Within r2SCAN+rVV10, C2H5N3OS (P21/c) is found to have a Cv (T = 50 K) of 32 J/(mol K), a Cv (T = 100 K) of 60 J/(mol K), a Cv (T = 200 K) of 97 J/(mol K), a Cv (T = 298 K) of 127 J/(mol K), a Cv (T = 600 K) of 192 J/(mol K) and a Cv (T = 1000 K) of 235 J/(mol K).
Within DFT (r2SCAN), hawleyite (CdS) is found to have a Cv (T = 50 K) of 17.6 J/(mol K), a Cv (T = 100 K) of 30.4 J/(mol K), a Cv (T = 200 K) of 42.6 J/(mol K), a Cv (T = 298 K) of 46.4 J/(mol K), a Cv (T = 600 K) of 49.0 J/(mol K) and a Cv (T = 1000 K) of 49.6 J/(mol K). As measured, CdS (P63mc) has a heat capacity of 47.6 J/(mol K) (300 K).
Bi₂NiInO₆ (Pc, No. 7) was studied in r2SCAN+U, where its Cv (T = 50 K) equals 44 J/(mol K), its Cv (T = 100 K) equals 102 J/(mol K), its Cv (T = 200 K) equals 178 J/(mol K), its Cv (T = 298 K) equals 210 J/(mol K), its Cv (T = 600 K) equals 238 J/(mol K) and its Cv (T = 1000 K) equals 245 J/(mol K).
Within DFT (r2SCAN), AgCu2MnSe4 (I-42m) is found to have a Cv (T = 50 K) of 82.4 J/(mol K), a Cv (T = 100 K) of 142.4 J/(mol K), a Cv (T = 200 K) of 180.8 J/(mol K), a Cv (T = 298 K) of 190.4 J/(mol K), a Cv (T = 600 K) of 197.6 J/(mol K) and a Cv (T = 1000 K) of 198.4 J/(mol K).
Within r2SCAN+rVV10, BiScTe3 (R3m) is found to have a Cv (T = 50 K) of 64.5 J/(mol K), a Cv (T = 100 K) of 100.5 J/(mol K), a Cv (T = 200 K) of 117.5 J/(mol K), a Cv (T = 298 K) of 121.5 J/(mol K), a Cv (T = 600 K) of 124.0 J/(mol K) and a Cv (T = 1000 K) of 124.5 J/(mol K).
Ag₂PO₃F (C2/c, No. 15) was studied in DFT (r2SCAN), where its Cv (T = 50 K) equals 52.5 J/(mol K), its Cv (T = 100 K) equals 82.6 J/(mol K), its Cv (T = 200 K) equals 113.4 J/(mol K), its Cv (T = 298 K) equals 131.6 J/(mol K), its Cv (T = 600 K) equals 158.2 J/(mol K) and its Cv (T = 1000 K) equals 168.0 J/(mol K).
SrCaP₂ (P-62m, No. 189) was studied in r2SCAN+rVV10, where its Cv (T = 50 K) equals 22.0 J/(mol K), its Cv (T = 100 K) equals 56.8 J/(mol K), its Cv (T = 200 K) equals 84.0 J/(mol K), its Cv (T = 298 K) equals 92.0 J/(mol K), its Cv (T = 600 K) equals 97.6 J/(mol K) and its Cv (T = 1000 K) equals 99.2 J/(mol K).
SrZn2O3 (Immm) was studied in DFT (r2SCAN), where its Cv (T = 50 K) equals 24.6 J/(mol K), its Cv (T = 100 K) equals 65.4 J/(mol K), its Cv (T = 200 K) equals 109.2 J/(mol K), its Cv (T = 298 K) equals 127.8 J/(mol K), its Cv (T = 600 K) equals 143.4 J/(mol K) and its Cv (T = 1000 K) equals 147.0 J/(mol K).
YRh₂PtB (P4/mmm, No. 123) was studied in DFT (r2SCAN), where its Cv (T = 50 K) equals 38.0 J/(mol K), its Cv (T = 100 K) equals 75.0 J/(mol K), its Cv (T = 200 K) equals 100.0 J/(mol K), its Cv (T = 298 K) equals 110.5 J/(mol K), its Cv (T = 600 K) equals 120.5 J/(mol K) and its Cv (T = 1000 K) equals 123.0 J/(mol K).
Within r2SCAN+rVV10, BaCaMgSbP (Cmc2₁, No. 36) is found to have a Cv (T = 50 K) of 41.5 J/(mol K), a Cv (T = 100 K) of 81.5 J/(mol K), a Cv (T = 200 K) of 110.0 J/(mol K), a Cv (T = 298 K) of 117.5 J/(mol K), a Cv (T = 600 K) of 123.0 J/(mol K) and a Cv (T = 1000 K) of 124.0 J/(mol K).
Within r2SCAN+rVV10, BiAsS3 (Pnma) is found to have a Cv (T = 50 K) of 40.0 J/(mol K), a Cv (T = 100 K) of 78.5 J/(mol K), a Cv (T = 200 K) of 108.5 J/(mol K), a Cv (T = 298 K) of 117.0 J/(mol K), a Cv (T = 600 K) of 122.5 J/(mol K) and a Cv (T = 1000 K) of 124.0 J/(mol K).
Ca₂MgSbAs (Cmc2₁, No. 36) was studied in r2SCAN+rVV10, where its Cv (T = 50 K) equals 38.0 J/(mol K), its Cv (T = 100 K) equals 81.5 J/(mol K), its Cv (T = 200 K) equals 110.0 J/(mol K), its Cv (T = 298 K) equals 117.5 J/(mol K), its Cv (T = 600 K) equals 123.0 J/(mol K) and its Cv (T = 1000 K) equals 124.0 J/(mol K).
Within DFT (r2SCAN), Ba₂Ru₇O₁₈ (P-1, No. 2) is found to have a Cv (T = 50 K) of 70 J/(mol K), a Cv (T = 100 K) of 192 J/(mol K), a Cv (T = 200 K) of 397 J/(mol K), a Cv (T = 298 K) of 510 J/(mol K), a Cv (T = 600 K) of 624 J/(mol K) and a Cv (T = 1000 K) of 653 J/(mol K).
Within r2SCAN+rVV10, TlHg5Cl11 (C2/m) is found to have a Cv (T = 50 K) of 224 J/(mol K), a Cv (T = 100 K) of 318 J/(mol K), a Cv (T = 200 K) of 384 J/(mol K), a Cv (T = 298 K) of 405 J/(mol K), a Cv (T = 600 K) of 418 J/(mol K) and a Cv (T = 1000 K) of 422 J/(mol K).
Within DFT (r2SCAN), Sr₂SnO₂Se₂ (C2/m, No. 12) is found to have a Cv (T = 50 K) of 53.9 J/(mol K), a Cv (T = 100 K) of 102.9 J/(mol K), a Cv (T = 200 K) of 141.4 J/(mol K), a Cv (T = 298 K) of 156.8 J/(mol K), a Cv (T = 600 K) of 169.4 J/(mol K) and a Cv (T = 1000 K) of 172.9 J/(mol K).
RuNbO₄ (I4₁md, No. 109) was studied in DFT (r2SCAN), where its Cv (T = 50 K) equals 11.4 J/(mol K), its Cv (T = 100 K) equals 39.0 J/(mol K), its Cv (T = 200 K) equals 85.8 J/(mol K), its Cv (T = 298 K) equals 111.6 J/(mol K), its Cv (T = 600 K) equals 137.4 J/(mol K) and its Cv (T = 1000 K) equals 145.2 J/(mol K).
Pr4O4(PO4)Cl (Pmn21) was studied in DFT (r2SCAN), where its Cv (T = 50 K) equals 64 J/(mol K), its Cv (T = 100 K) equals 136 J/(mol K), its Cv (T = 200 K) equals 224 J/(mol K), its Cv (T = 298 K) equals 270 J/(mol K), its Cv (T = 600 K) equals 322 J/(mol K) and its Cv (T = 1000 K) equals 339 J/(mol K).
ZnSiP (Cm, No. 8) was studied in r2SCAN+rVV10, where its Cv (T = 50 K) equals 17.1 J/(mol K), its Cv (T = 100 K) equals 33.6 J/(mol K), its Cv (T = 200 K) equals 55.2 J/(mol K), its Cv (T = 298 K) equals 64.2 J/(mol K), its Cv (T = 600 K) equals 72.0 J/(mol K) and its Cv (T = 1000 K) equals 73.8 J/(mol K).
Within DFT (r2SCAN), Gd₃ONSe₂ (C2/m, No. 12) is found to have a Cv (T = 50 K) of 50.4 J/(mol K), a Cv (T = 100 K) of 99.4 J/(mol K), a Cv (T = 200 K) of 140.0 J/(mol K), a Cv (T = 298 K) of 155.4 J/(mol K), a Cv (T = 600 K) of 169.4 J/(mol K) and a Cv (T = 1000 K) of 172.9 J/(mol K).
Within DFT (r2SCAN), MgZnF₄ (Pnc2, No. 30) is found to have a Cv (T = 50 K) of 15.6 J/(mol K), a Cv (T = 100 K) of 52.8 J/(mol K), a Cv (T = 200 K) of 103.8 J/(mol K), a Cv (T = 298 K) of 124.8 J/(mol K), a Cv (T = 600 K) of 142.8 J/(mol K) and a Cv (T = 1000 K) of 147.0 J/(mol K).
Within r2SCAN+U, CrVO5 (Pnma) is found to have a Cv (T = 50 K) of 18.2 J/(mol K), a Cv (T = 100 K) of 51.8 J/(mol K), a Cv (T = 200 K) of 98.7 J/(mol K), a Cv (T = 298 K) of 123.9 J/(mol K), a Cv (T = 600 K) of 156.1 J/(mol K) and a Cv (T = 1000 K) of 167.3 J/(mol K).
CuAl₂O₄ (Cm, No. 8) was studied in DFT (r2SCAN), where its Cv (T = 50 K) equals 9.1 J/(mol K), its Cv (T = 100 K) equals 33.6 J/(mol K), its Cv (T = 200 K) equals 87.5 J/(mol K), its Cv (T = 298 K) equals 121.8 J/(mol K), its Cv (T = 600 K) equals 158.2 J/(mol K) and its Cv (T = 1000 K) equals 168.0 J/(mol K). Experiment gives CuAl2O4 (Fd-3m) a heat capacity of 127.09 J/(mol K) (298 K).
MgRuSbO₆ (P4₂nm, No. 102) was studied in DFT (r2SCAN), where its Cv (T = 50 K) equals 13.5 J/(mol K), its Cv (T = 100 K) equals 52.2 J/(mol K), its Cv (T = 200 K) equals 121.5 J/(mol K), its Cv (T = 298 K) equals 162.0 J/(mol K), its Cv (T = 600 K) equals 205.2 J/(mol K) and its Cv (T = 1000 K) equals 216.9 J/(mol K).
Sr4MnF10 (I4/m) was studied in r2SCAN+U, where its Cv (T = 50 K) equals 68 J/(mol K), its Cv (T = 100 K) equals 186 J/(mol K), its Cv (T = 200 K) equals 302 J/(mol K), its Cv (T = 298 K) equals 338 J/(mol K), its Cv (T = 600 K) equals 364 J/(mol K) and its Cv (T = 1000 K) equals 370 J/(mol K).